Crystal & Space group & Theory & Remark & Result \\
\hline
Sm2SiO4(SeO4) & P-1, triclinic & r²SCAN+rVV10 & 4f moments left out & total spin moment 0.00 μB/formula unit \\
YFe2S3 & P-3m1, trigonal & WC & not the ground state & net magnetic moment 6.92 μB per formula unit \\
La2TbTiO6 & Pmc21, orthorhombic & r²SCAN+U & 4f moments left out & total magnetic moment 0.00 μB per formula unit \\
BiScTe3 & C2/m, monoclinic & r²SCAN+rVV10 & - & net moment 0.00 μB/formula unit \\
CsCrSe2 & R-3m, rhombohedral & r²SCAN+rVV10 & - & total magnetic moment 0.00 μB per formula unit \\
HfGe3O8 & C2/m, monoclinic & DFT-HSE06 & - & magnetic moment 0.00 μB/formula unit \\
PdBe2 & Fd-3m, cubic & DFT-PBEsol & - & total magnetic moment 0.00 μB per formula unit \\
spinel ZnV2O4 & - & TASK & not the ground state & total spin moment 4.00 μB per formula unit \\
trimagnesium dinitride & C2/m, monoclinic & DFT-r2SCAN & - & total magnetic moment 0.00 μB per formula unit \\
TmZnGe & P63/mmc, hexagonal & DFT-r2SCAN & 4f moments left out & total magnetic moment 0.00 μB/formula unit \\
LiMnO(PO4) & P-1, triclinic & r²SCAN+U & - & net magnetic moment 0.00 μB per formula unit \\
SrGa2Te4 & Cccm, orthorhombic & r²SCAN+rVV10 & - & magnetic moment per formula unit 0.00 μB \\